First-principles data

Compound  Space group  Case  Method  Median optical excitation energy [eV]
SiCl3  R-3  at a pressure of 0.5 GPa  r2SCAN+D3(BJ)  10.17
InNbP2O8  C2/m  at a pressure of 3 GPa  r²SCAN  6.254
Sc2Al3InN6  P1  with the lattice vectors of Ga2Al3InN6  GGA-PBEsol  6.330